Calculated properties

We ran r²SCAN on Ti3P-type Ta3Si and found that its formation energy relative to the convex hull is 0.0 meV atom⁻¹, its cohesion energy is 7.62 eV/atom, its electronic density of states at the Fermi level N(E_F) is 0.49 per eV per atom, its Sommerfeld constant without mass enhancement is 4.64 mJ/(mol K²), its crystallographic density D_x is 14.13 g cm⁻³ and its formation enthalpy with spin-orbit coupling is -0.495 eV/atom. As measured, Ta3Si (P42/n) has a density of 14.11 g/cm³ (PTi3 type) and a formation enthalpy of -37 kcal/mol (298 K).
When RhTe2 (C2/m, #12) is calculated with r²SCAN, the formation energy relative to the convex hull is 0.0 meV atom⁻¹, the cohesion energy is 3.80 eV/atom, the electronic density of states at the Fermi level N(E_F) is 0.20 per eV per atom, the Sommerfeld constant without mass enhancement is 1.44 mJ/(mol K²), the crystallographic density D_x is 8.22 g cm⁻³ and the formation enthalpy with spin-orbit coupling is -0.460 eV/atom. Experiment gives RhTe2 (pyrite, Pa-3) a density of 8.84 g/cm³ (polycrystal).
When NbFeSn2 (I4mm) is calculated with r²SCAN, the formation energy relative to the convex hull is 126 meV atom⁻¹, the cohesion energy is 4.36 eV/atom, the electronic density of states at the Fermi level N(E_F) is 0.55 per eV per atom, the Sommerfeld constant without mass enhancement is 5.16 mJ/(mol K²), the crystallographic density D_x is 8.12 g cm⁻³ and the formation enthalpy with spin-orbit coupling is 0.042 eV/atom.
When CaMg2SbN (P4/mmm, #123) is calculated with r²SCAN, the isochoric molar heat capacity at 50 K is 24.5 J/(mol K), the isochoric molar heat capacity at 100 K is 60.0 J/(mol K), the isochoric molar heat capacity at 200 K is 96.5 J/(mol K), the isochoric molar heat capacity at 298 K is 110.0 J/(mol K), the isochoric molar heat capacity at 600 K is 120.5 J/(mol K) and the isochoric molar heat capacity at 1000 K is 123.0 J/(mol K).
When Lu2IrCo (P4/mmm) is calculated with PBEsol+DMFT, the Sommerfeld coefficient γ is 9.824 mJ/(mol K²).
When Mg2Pd3Pt3 (Pmmm, #47) is calculated with r²SCAN, the formation energy relative to the convex hull is 4 meV atom⁻¹, the cohesion energy is 4.64 eV/atom, the electronic density of states at the Fermi level N(E_F) is 1.04 per eV per atom, the Sommerfeld constant without mass enhancement is 19.60 mJ/(mol K²), the crystallographic density D_x is 13.04 g cm⁻³ and the formation enthalpy with spin-orbit coupling is -0.527 eV/atom.
When MgZr3Zn2 (P4/mmm, #123) is calculated with r²SCAN, the formation energy relative to the convex hull is 47 meV atom⁻¹, the cohesion energy is 3.80 eV/atom, the electronic density of states at the Fermi level N(E_F) is 0.28 per eV per atom, the Sommerfeld constant without mass enhancement is 3.90 mJ/(mol K²) and the crystallographic density D_x is 6.09 g cm⁻³.
We ran PET-OMAD-S (machine-learned potential) on Ti6PdAu (Pm-3, #200) and found that its lowest zone-center optical phonon frequency (negative if imaginary) is 118.1 cm^-1, its mean linear thermal expansivity at 300 K is 10.53 ppm/°C, its thermodynamic Grüneisen parameter γ_th at 300 K is 1.715, its heat capacity at 300 K under constant pressure is 190.72 J/(mol K) and its standard entropy at 298.15 K is 253.44 J/(mol K).